Calculated properties

As measured, Cu on ZrO2 has a Schottky barrier for electrons of 3.25 eV (ALD film on (100) Si, internal photoemission). At the r2SCAN+rVV10 with HSE06 band edges level, Cu(111) in contact with ZrO₂(001) (baddeleyite structure) shows a φ_Bn of 1.27 eV.

According to r2SCAN meta-GGA, the (010) surface of AlTaZn (space group Amm2) has a work function Φ of 4.5 eV.

According to r2SCAN+rVV10, amorphous Si₀.₆₁Al₀.₂₄Ca₀.₁₅OxNy (N/(N+O) = 0.16) (remark: a learned potential made the glass; this method failed its lab check; its conductivities tend to be low) has a κ_AF(100 K) of 0.448 W/m·K, a κ_AF(150 K) of 0.647 W/m·K, a κ_AF(200 K) of 0.787 W/m·K, a κ_AF(250 K) of 0.889 W/m·K, a κ_AF(400 K) of 1.06 W/m·K and a κ_AF(500 K) of 1.13 W/m·K.

According to r2SCAN+rVV10 with HSE06 band edges, Li on Cd's site in HgCdS2 (space group Pna21) (in the growth that favours it most) has a formation energy (E_F = E_g/2) of 0.41 eV.

At the r2SCAN meta-GGA level, the (021) surface of AgGaS₅Zn₃ (space group P1) (AgZn₃GaS₄ termination above S, from the bulk band edges) shows a surface IP of 6.0 eV.

According to r2SCAN meta-GGA, ordered Zr₀.₂₅Ti₀.₇₅Zn (space group P4/mmm) has a net magnetic moment μ of 0.0 μ_B/atom.

At the r2SCAN meta-GGA level, Si(111) contacted by TiSi₂ shows a specific interfacial energy of 1.34 J/m².

According to r2SCAN meta-GGA, MnRh2Zn (space group Fm-3m) has a partial DOS of Mn 3d states at E_F per eV and Mn atom of 0.44, a partial DOS of Rh 4d states at E_F per eV and Rh atom of 0.80 and a partial DOS of Zn 3d states at E_F per eV and Zn atom of 0.017.